Simulation summary

Crystal & Symmetry & Theory & Result \\
\hline
A15 Nb$_3$Ge & - & PET-OMat-S (machine-learned potential) & volume of the conventional unit cell (8 atoms) 138.3 Å³ \\
cubic intermetallic WV$_2$ & #227 & DFT (PBE) & unit cell volume (24 atoms) 341.9 Å³; volume per atom 14.25 Å³ \\
monoclinic K$_5$H$_3$F$_2$ & #12 & r2SCAN meta-GGA & unit-cell volume 414.4 Å³; number of formula units Z 2 \\
Tl3TaS4 & I-43m & r2SCAN meta-GGA & unit cell volume (16 atoms) 464.8 Å³ \\
orthorhombic Ti$_2$Ru$_2$C$_3$N & #65 & AM05 & unit cell volume 157.6 Å³; number of formula units Z 2 \\
KY(TeO3)2 & Pnma & r2SCAN meta-GGA & unit cell volume 704.4 Å³; number of atoms in the cell 40; volume per atom 17.61 Å³ \\
hexagonal Ni$_2$GeSb & #187 & TM & unit-cell volume (4 atoms) 60.36 Å³; volume per atom 15.09 Å³ \\
rhombohedral HfGeS$_2$ & #166 & DFT (PBEsol) & volume of the conventional unit cell (hexagonal axes) 254.4 Å³; number of formula units Z 3 \\
hexagonal Co$_4$GeP & #187 & DFT (PBE) & conventional cell volume (Z = 1) 65.81 Å³ \\
tetragonal ZnIn$_2$GeN$_4$ & #121 & SevenNet-l3i5 (machine-learned potential) & volume of the unit cell 221.6 Å³; number of atoms in the cell 16 \\
orthorhombic intermetallic Fe$_3$Co & #65 & EAM (force field) & unit cell volume (8 atoms) 92.37 Å³ \\
TiSi3O8 & Pmmm & r2SCAN meta-GGA & unit-cell volume 101.9 Å³; number of formula units Z 1; volume per atom 8.495 Å³ \\
tetragonal intermetallic BaMg$_2$AgAu & #107 & vdW-DF & unit-cell volume (Z = 2) 275.6 Å³ \\
Ru2Cu3 & P-3m1 & r2SCAN meta-GGA & conventional cell volume (80 atoms) 1002 Å³ \\
rhombohedral intermetallic Ca$_3$Cu$_7$MgZn & #160 & r2SCAN meta-GGA & unit-cell volume (hexagonal axes, 36 atoms) 606.1 Å³; volume per atom 16.84 Å³ \\
β-Nb$_2$C & #162 & DFT (PBEsol) & unit cell volume 123.5 Å³; number of formula units Z 3 \\
rutile MgF2 & P42/mnm & r2SCAN0 & cell volume V (Z = 2) 63.84 Å³ \\
hexagonal intermetallic AuAg & #187 & DFT (PBE) & unit-cell volume (Z = 1) 35.95 Å³; volume per atom 17.98 Å³ \\
Cr3GeN & R-3m & MACE-MPA-0 (machine-learned potential) & volume of the unit cell (hexagonal axes) 163.8 Å³; number of formula units Z 3 \\
La3CuO2S3 & Pnma & optB88-vdW & volume of the unit cell (Z = 4) 695.5 Å³; volume per atom 19.32 Å³ \\
monoclinic TaAsP & #8 & DFT-LDA & unit cell volume (Z = 4) 195.8 Å³; volume per atom 16.31 Å³ \\
monoclinic In$_5$BN$_5$P & #8 & SevenNet-0 (machine-learned potential) & volume of the unit cell (24 atoms) 382.3 Å³ \\
C15 ScNi$_2$ & - & DFT-LDA & unit cell volume 304.8 Å³; number of atoms in the cell 24 \\
ZrRhNiCu & Pmmm & MACE-MPA-0 (machine-learned potential) & volume of the conventional unit cell (4 atoms) 57.90 Å³ \\
hexagonal intermetallic TaNi$_5$ & #189 & DFT (PBEsol) & unit cell volume (6 atoms) 68.40 Å³ \\
orthorhombic intermetallic Ti$_5$VRh$_6$ & #71 & r2SCAN meta-GGA & cell volume (Z = 2) 347.6 Å³; volume per atom 14.48 Å³ \\
AlB2-type HfB2 & P6/mmm & DFT (PBEsol) & unit cell volume (Z = 1) 29.19 Å³ \\
cubic Ba$_4$GeP$_4$ & #218 & r2SCAN+rVV10 & unit cell volume (72 atoms) 2246 Å³; volume per atom 31.20 Å³ \\
chalcopyrite ZnGeAs2 & I-42d & DFT (PBE) & cell volume 375.8 Å³; number of atoms in the cell 16; volume per atom 23.49 Å³ \\
La2AlGa & Pm & DFT (PBEsol) & volume of the conventional unit cell 108.9 Å³; number of formula units Z 1 \\
BaSrNF & R3m & HSE06 hybrid DFT & unit-cell volume (hexagonal axes, 12 atoms) 250.7 Å³; volume per atom 20.90 Å³ \\
hexagonal Li$_2$SeO & #187 & DFT (PBE) & volume of the conventional unit cell (Z = 2) 113.0 Å³; volume per atom 14.13 Å³ \\